Simulation summary

## Sr2In5Ga3 (P-4m2, no. 115)
r²SCAN results
strontium electric field gradient (V_zz): 1.52 ×10²¹ V/m²
Sr-site field-gradient asymmetry parameter: 0.00
size of the Sr NMR quadrupolar coupling C_Q: 11.2 MHz
frequency of the uppermost Sr NQR line: 1.87 MHz

## ScCd2Sn (P4/mmm, no. 123)
r²SCAN results
λ at the reflectance dip: 430 nm
reflectivity at the dip: 51 %